DFT results

ZrVO4 (C2/m) / r2SCAN+U and HSE06 / strongest IR peak position 401 cm-1 / integrated molar absorption coefficient of the strongest IR band 1780 km/mol / sum of infrared (IR) band intensities 8713 km/mol / max. polar LO freq. 1025 cm-1